We ran r²SCAN+U on orthorhombic TiAlBO$_5$ (Pnnm, orthorhombic) and found that its shear modulus is 80 GPa and its Young's modulus is 209 GPa.
We ran r2SCAN on tetragonal CuNi$_4$Y$_2$As$_3$ (P$\bar{4}$m2, tetragonal) and found that its shear modulus is 49.5 GPa, its Young's modulus is 133 GPa, its Poisson ratio is 0.34, its density is 7.58 g/cm³, its hydrostatic bulk modulus is 140 GPa and its universal anisotropy index is 0.52.
When Y2MgS4 (I-4m2) is calculated with r²SCAN+rVV10, the shear modulus is 39 GPa and the Young's modulus is 101 GPa.
We ran r2SCAN on Y2HfFe9 (R-3m) and found that its shear modulus is 53.9 GPa, its Young's modulus is 140 GPa, its Poisson ratio is 0.30, its density is 7.86 g/cm³, its hydrostatic bulk modulus is 119 GPa and its universal anisotropy index is 0.10.
We ran r²SCAN+rVV10 on CdZnSn2Sb4 (I-4) and found that its shear modulus is 23 GPa and its Young's modulus is 60 GPa.
We ran r2SCAN on monoclinic Ga$_{15}$CrV$_{47}$BC$_{16}$ (Pm, monoclinic) and found that its shear modulus is 98 GPa and its Young's modulus is 251 GPa.
When tetragonal AuPd$_{15}$Sb$_4$ (P4/mmm, tetragonal) is calculated with r2SCAN, the shear modulus is 50 GPa and the Young's modulus is 135 GPa.
When triclinic CuCaP$_2$O$_7$ (P$\bar{1}$, triclinic) is calculated with r2SCAN, the shear modulus is 38.5 GPa, the Young's modulus is 96.4 GPa, the Poisson ratio is 0.25, the density is 3.62 g/cm³, the hydrostatic bulk modulus is 57.1 GPa and the universal anisotropy index is 2.2.
When tetragonal Pd$_8$Mg$_2$P (P4/mmm, tetragonal) is calculated with r2SCAN, the shear modulus is 52 GPa and the Young's modulus is 139 GPa.
We ran r2SCAN on tetragonal Zn$_3$Rh$_2$ (I4/mmm, tetragonal) and found that its shear modulus is 68 GPa and its Young's modulus is 179 GPa.
When orthorhombic InAuPtPd (Pmmm, orthorhombic) is calculated with r2SCAN, the shear modulus is 61.0 GPa, the Young's modulus is 164 GPa, the Poisson ratio is 0.34, the density is 15.3 g/cm³, the hydrostatic bulk modulus is 173 GPa and the universal anisotropy index is 0.34.
When orthorhombic Rh$_5$W$_3$ (Amm2, orthorhombic) is calculated with r2SCAN, the shear modulus is 156 GPa, the Young's modulus is 401 GPa, the Poisson ratio is 0.29, the density is 15.4 g/cm³, the hydrostatic bulk modulus is 311 GPa and the universal anisotropy index is 0.08.
When Ga₂CoSm (Cmmm) is calculated with r2SCAN, the shear modulus is 49.6 GPa, the Young's modulus is 127 GPa, the Poisson ratio is 0.28, the density is 7.80 g/cm³, the hydrostatic bulk modulus is 93.3 GPa and the universal anisotropy index is 0.22.
We ran r2SCAN on orthorhombic AlB$_4$ (Pnma, orthorhombic) and found that its shear modulus is 113 GPa and its Young's modulus is 282 GPa.
When triclinic C$_{15}$H$_9$BrCl$_2$O (P$\bar{1}$, triclinic) is calculated with r²SCAN+rVV10, the shear modulus is 5.1 GPa, the Young's modulus is 13.5 GPa, the Poisson ratio is 0.33, the density is 1.86 g/cm³, the hydrostatic bulk modulus is 12.7 GPa and the universal anisotropy index is 3.7.
When trigonal Ca$_2$BaP$_2$ (P$\bar{3}$m1, trigonal) is calculated with r²SCAN+rVV10, the shear modulus is 24.9 GPa, the Young's modulus is 62.6 GPa, the Poisson ratio is 0.26, the density is 3.04 g/cm³, the hydrostatic bulk modulus is 43.0 GPa and the universal anisotropy index is 0.43.
When rhombohedral Cu$_3$K$_3$P$_2$ (R$\bar{3}$m, rhombohedral) is calculated with r²SCAN+rVV10, the shear modulus is 15 GPa and the Young's modulus is 39 GPa.
We ran r2SCAN on tetragonal Al$_3$Ga$_4$ZnBa$_2$ (P$\bar{4}$m2, tetragonal) and found that its shear modulus is 34.2 GPa, its Young's modulus is 84.9 GPa, its Poisson ratio is 0.24, its density is 5.16 g/cm³, its hydrostatic bulk modulus is 54.1 GPa and its universal anisotropy index is 0.22.
We ran r2SCAN on orthorhombic AlYGe (Cmcm, orthorhombic) and found that its shear modulus is 61.7 GPa, its Young's modulus is 150 GPa, its Poisson ratio is 0.22, its density is 5.15 g/cm³, its hydrostatic bulk modulus is 87.6 GPa and its universal anisotropy index is 0.29.
We ran r2SCAN on monoclinic potassium azidotetrazolate (P2$_1$/c, monoclinic) and found that its shear modulus is 5.5 GPa, its Young's modulus is 14.7 GPa, its Poisson ratio is 0.34, its density is 1.87 g/cm³, its hydrostatic bulk modulus is 13.3 GPa and its universal anisotropy index is 2.8.
We ran r²SCAN+rVV10 on K3NaSn3Se8 (P4/nbm) and found that its shear modulus is 11 GPa and its Young's modulus is 27 GPa.
We ran r2SCAN on Ti3WB4 (Pm) and found that its shear modulus is 212 GPa, its Young's modulus is 497 GPa, its Poisson ratio is 0.17, its density is 7.40 g/cm³, its hydrostatic bulk modulus is 252 GPa and its universal anisotropy index is 0.08.
We ran r²SCAN+U on trigonal Ni$_7$O$_8$ (P$\bar{3}$m1, trigonal) and found that its shear modulus is 79 GPa and its Young's modulus is 209 GPa.
When Zr2Ta2Rh (I4/mmm) is calculated with r2SCAN, the shear modulus is 56.8 GPa, the Young's modulus is 152 GPa, the Poisson ratio is 0.34, the density is 11.5 g/cm³, the hydrostatic bulk modulus is 162 GPa and the universal anisotropy index is 0.01.